Calculated properties

According to r²SCAN, intermetallic Ru5Al6 (Immm) has a plasma frequency of 4.22 eV, a rms Fermi velocity of 3.95 ×10⁵ m/s, a resistivity times mean free path of 12.6 ×10⁻¹⁶ Ω m², a lowest plasma frequency of 3.59 eV, a highest plasma frequency of 5.24 eV and a resistivity times mean free path along best axis of 8.73 ×10⁻¹⁶ Ω m².
At the r²SCAN level, NdNiSn (Pnma) shows a resistivity rise at 300 K of 0.35 % per K, a resistivity at 77 K of 15 μΩ cm, a resistivity of 8nm wire along best of three axes at 300 K of 68 μΩ cm, a current weighted mean free path at 300 K of 3.0 nm, a Drude lifetime at 300 K of 7.7 fs and an electronic thermal conductivity by Wiedemann Franz at 300 K of 9.4 W/(m K).
At the r²SCAN level, BaMgIn3 (I4mm) shows a resistivity times mean free path along worst axis of 41.0 ×10⁻¹⁶ Ω m².
According to GGA-PBEsol, CrO (P42/mmc) (remark: not the ground state) has a lowest optical phonon at the zone centre (negative if imaginary) of 203.1 cm⁻¹.